First-principles data

According to r2SCAN, CsB5O8 (space group P21/c) has a distance to the convex hull of 0.0 meV/atom, an atomisation energy per atom of 6.47 eV atom⁻¹ and a density of 2.98 g/cc.
At the r²SCAN+U level, Ac$_2$NbO$_6$V (space group R$\bar{3}$, #148) shows a m$_h$ (∥ ab) of 8.0 m_0 and a hole mass parallel to the c-axis of 1.2 m_0.
At the r²SCAN+rVV10 level, NaTl2AsCl6 (space group R-3) shows an electron DOS effective mass of 1.8 m_0, a 300 K effective density of conduction-band states N$_C$ of 6.1e+19 cm⁻³, a CB1–CB2 separation of 0.48 eV, an effective mass (holes) of 4.1 m_0, a m$_h$* (DOS) of 11 m_0 and an effective density of states in the valence band at room temperature of 9.7e+20 cm⁻³.
At the r2SCAN level, CsF$_6$Rb$_2$Tl$_3$ (space group C2/m, #12) shows a distance to the convex hull of 34 meV/atom, an atomisation energy per atom of 3.48 eV atom⁻¹, a density of 6.24 g/cc and a formation energy with SOC of -2.296 eV atom⁻¹.
According to r2SCAN, CaPPd (space group P$\bar{6}$m2, #187) has a Pugh's ratio B/G of 2.34, a longitudinal elastic wave velocity (v$_l$) of 5.25 km s⁻¹, a shear wave velocity of 2.74 km s⁻¹, a mean sound speed of 3.06 km s⁻¹, a Θ$_D$ of 337 K and a minimum lattice contribution to the thermal conductivity of 0.81 W/(m·K).
According to r2SCAN, Cl$_3$O$_{10}$Se$_2$Tb$_5$ (space group C2/m, #12) has a static dielectric constant ε$_0$ of 16.3.
At the HSE06 level, NpO$_8$Pb$_2$Te (space group P2$_1$/c, #14) shows a computed minimum direct band gap of 3.22 eV.
At the HSE06+SOC level, an InP$_{1-x}$Sb$_x$ (x = 0.125)/Hg$_x$Zn$_{1-x}$Se (x = 0.375) heterostructure on a (110) InP substrate (remark: this method failed a lab check: barrier for electrons) shows a CBO (Hg$_{0.375}$Zn$_{0.625}$Se relative to InP$_{0.875}$Sb$_{0.125}$) of -0.326 eV.
At the r²SCAN+U level, Cu2Mn3Cr(PO4)6 (space group P1) shows a principal EFG component V$_{zz}$ at the Cr site of 3.78 ×10²¹ V/m², a quadrupole asymmetry parameter for chromium of 0.36, a size of the Cr NMR quadrupolar coupling C$_Q$ of 13.7 MHz and a maximum chromium nuclear quadrupole resonance (NQR) frequency of 7.01 MHz.
According to mBEEF, Ca$_2$IrSr (space group Cmcm, #63) has an average DOS within approximately ±0.2 eV of the Fermi level of 0.556 states/eV per atom.
At the r2SCAN level, CIn$_2$OSc$_6$ (space group Fm$\bar{3}$m, #225) shows a D(E$_F$) of 0.48 per eV per atom.
According to r²SCAN+SOC, TlCuZrS3 (space group Cmcm) (remark: The undoped crystal's own electrons and holes change the coefficient by 10 μV/K or more up to 10¹⁹ per cm³ at 900 K, and the second set's often at heavier doping and lower temperature too. Those values hang on the gap, and on giving electrons and holes the same relaxation time. r2SCAN usually makes a gap too narrow) has a 600 K conductivity-to-relaxation-time ratio (undoped) of 0.0020 ×10¹⁸ per Ω m s and a 900 K conductivity-to-relaxation-time ratio (undoped) of 0.059 ×10¹⁸ per Ω m s.
According to r²SCAN+SOC, negative charge carriers (e⁻) in K$_2$C$_2$O$_4$·H$_2$O (space group C2/c, #15) (remark: The electrons are so heavy that they may hop rather than move in bands, which the calculation assumes) has an absolute Seebeck coefficient S(T = 300 K) at doping level N = 1e+18 cm⁻³ of -743 uV/K, an absolute Seebeck coefficient S(T = 300 K) at doping level N = 1e+19 cm⁻³ of -545 uV/K, an absolute Seebeck coefficient S(T = 300 K) at doping level N = 1e+20 cm⁻³ of -346 uV/K and an absolute Seebeck coefficient S(T = 300 K) at doping level N = 1e+21 cm⁻³ of -145 uV/K.
According to r2SCAN, Ta2RuPtSn2 (space group I-42d) has a distance to the convex hull of 0.0 meV/atom, an atomisation energy per atom of 6.21 eV atom⁻¹, a density of 12.48 g/cc and a formation energy with SOC of -0.473 eV atom⁻¹.
According to r²SCAN+U, Cl$_9$K$_3$LiMn$_2$ (space group P$\bar{3}$m1, #164) has a net magnetic moment μ of 0.60 μB per atom.
According to r2SCAN, Ir$_2$Mg$_6$Rh (space group P$\bar{3}$m1, #164) has a reflectance trough wavelength of 410 nm and a reflectance at the dip minimum of 43 %.
At the r²SCAN and HSE06 level, CCuFKO$_3$ (space group Pmc2$_1$, #26) (remark: signs depend on the cell's orientation) shows an e$_{15}$ of -0.04 C/m², an e$_{24}$ of 0.39 C/m², an e$_{31}$ of 0.03 C/m², an e$_{32}$ of 0.46 C/m² and an e$_{33}$ of -0.10 C/m².
According to HSE06, BaKO$_6$Ti$_2$ (space group Fm$\bar{3}$m, #225) has a volume per atom of 12.3 Å³ per atom.
At the r²SCAN shifted to the HSE06 gap level, CoRbS$_3$Ti (space group P2$_1$/m, #11) shows a computed absorption onset relative to the band gap of 0.11 eV and an ideal solar conversion efficiency of a 0.5 micron thick PV cell without phonon-assisted absorption of 26.5 %.
According to r2SCAN, the (100) facet of clathrate-I Ba$_4$Cu$_3$Ge$_{20}$ (terminated by a half layer of Ge, with Ba$_3$Cu$_2$Ge$_4$ beneath) has a workfunction of 3.84 eV.
According to r2SCAN, Mg2IrCu (space group P4/mmm) has a N_5d(E$_F$) of Ir in states/(eV·Ir atom) of 0.30 and a N_3d(E$_F$) of Cu in states/(eV·Cu atom) of 0.070.
At the r2SCAN level, F$_6$OSr$_4$ (space group P4$_2$/nmc, #137) shows a F$_{vib}$ including zero-point energy at 50 K of 40 meV/atom, a F$_{vib}$ including zero-point energy at 100 K of 38 meV/atom, a F$_{vib}$ including zero-point energy at 200 K of 24 meV/atom, a F$_{vib}$ including zero-point energy at 298 K of 0.0 meV/atom, a F$_{vib}$ including zero-point energy at 600 K of -115 meV/atom and a F$_{vib}$ including zero-point energy at 1000 K of -327 meV/atom.
According to r2SCAN, As$_4$CdMgSi$_2$ (space group I$\bar{4}$, #82) has a formation enthalpy of -0.32 eV atom⁻¹.
At the r2SCAN level, Be$_2$GeO$_7$Pm$_2$ (space group P$\bar{4}$2$_1$m, #113) shows a splitting of the top two valence bands of 0.00 eV.
According to r²SCAN+rVV10, BiCd$_2$CsKSb (space group P3m1, #156) has a volume-specific absorption cross-section σ$_{abs}$/V of a small sphere in H₂O (400–700 nm) of 9.8 μm²/μm³ and a volume-specific absorption cross-section σ$_{abs}$/V of a small sphere in H₂O (700–1350 nm) of 2.7 μm²/μm³.
At the r2SCAN level, In2SnTeO8 (space group Cmmm) (at 300 K) shows a κ$_{ph}$ ∥ a of 26 W/(m·K), a κ$_{lat}$ (b axis) of 13 W/(m·K) and a κ$_L$ along c of 26 W/(m·K).
At the rev-vdW-DF2 level, PtS$_4$Se$_2$Sn$_2$ (space group C2/m, #12) (under biaxial strain of -0.5% in the (100) plane) shows a volume per atom of 22.9 Å³ per atom.
According to r2SCAN, La2MnIr2 (space group C2/m) has a net magnetic moment μ of 0.00 μB per atom.
At the r2SCAN level, skutterudite LaOs$_4$Sb$_{12}$ shows a Bader partial charge averaged over La sites of 1.60 e, a Bader partial charge averaged over Os sites of -0.71 e and a Bader partial charge averaged over Sb sites of 0.10 e.
According to PBEsol, spinel O$_4$Ti$_2$Zn has a volume per atom of 10.7 Å³ per atom.
At the PET-OMat-S+D3(BJ) (machine-learned potential) level, InSbSe$_3$ (space group Cmc2$_1$, #36) shows a lowest zone-centre optic mode frequency (negative when imaginary) of 37.96 cm⁻¹.
At the r2SCAN level, ordered Ba$_{1.5}$Sr$_{0.5}$Mg (space group P4mm, #99) shows a shear modulus G of 9.8 GPa, a Young's modulus E of 23.5 GPa, a ν of 0.20, a density of 3.10 g/cc, a bulk modulus B of 13.2 GPa and a universal anisotropic index of 0.28.